First-principles data

crystal & functional & remark & Cahill–Pohl κ$_{min}$ at 300 K [W/m·K] & high-temperature minimum thermal conductivity (Cahill model) [W/m·K] & longitudinal sound speed c$_{L}$ [km/s] & transverse elastic wave velocity [km/s] \\
\hline
amorphous Zn50Ge26In13Sn11 oxide & r2SCAN+rVV10 & a learned potential made the glass & 0.94 & 1.0 & 5.01 & 2.54 \\
amorphous 70SnO$_{2}$–30ZnO (mol%) & r2SCAN+rVV10 & a learned potential made the glass & 0.99 & 1.1 & 5.38 & 2.77 \\
amorphous 68.1In$_{2}$O$_{3}$–31.9ZnO (mol%) & r2SCAN+rVV10 & a learned potential made the glass & 0.90 & 1.0 & 5.01 & 2.48 \\
amorphous 47.1Ta$_{2}$O$_{5}$–33.8SiO$_{2}$–19.1HfO$_{2}$ (mol%) & r2SCAN+rVV10 & a learned potential made the glass & 0.74 & 0.79 & 3.77 & 2.21 \\
amorphous 25.8B$_{2}$O$_{3}$–50.3SiO$_{2}$–23.9TiO$_{2}$ (mol%) & r2SCAN+rVV10 & a learned potential made the glass & 0.89 & 0.98 & 4.56 & 2.70 \\
amorphous 57.1TiO$_{2}$–33SiO$_{2}$–9.9La$_{2}$O$_{3}$ (mol%) & r2SCAN+rVV10 & a learned potential made the glass & 1.0 & 1.2 & 5.58 & 3.01 \\
amorphous Ge$_{45}$Sb$_{18}$Se$_{37}$ & r2SCAN+rVV10 & a learned potential made the glass; its conductivities tend to be high & 0.38 & 0.39 & 2.96 & 1.66 \\
amorphous Si$_{63}$H$_{19}$N$_{18}$ (density 2.310 g/cm³) & r2SCAN+rVV10 & a learned potential made the glass & 1.2 & 1.5 & 7.75 & 4.37 \\